Computed values

Q: What does r2SCAN+rVV10 give for ordered AlP₀.₅As₀.₂₅Sb₀.₂₅ (P3m1, No. 156)?
A: The calculated minimum direct band gap is 0.879 eV.

Task: estimate the MGGAC result for Cs4Sr2Cl4IBr3 (Amm2).
Answer: me* 0.42 mₑ

Task: estimate the PET-OMAD-S (machine-learned potential) result for PbSnSe₂ (P4/mmm, No. 123) (-1.6% (001) biaxial strain).
Answer: min. optical phonon freq. at Γ (imag. as negative) -45.13 cm^-1

Q: What does DFT-r2SCAN give for BaMgAg₄In₂ (R3̄m, No. 166)?
A: The plasma frequency is 5.01 eV, the rms band velocity at the Fermi level is 7.10 ×10⁵ m/s, the resistivity–mean free path product (ρλ) is 15.7 ×10⁻¹⁶ Ω m², the ωp,min is 2.97 eV, the maximum plasma energy ħω_p is 5.76 eV and the resistivity–mean free path product along the best axis is 12.3 ×10⁻¹⁶ Ω m².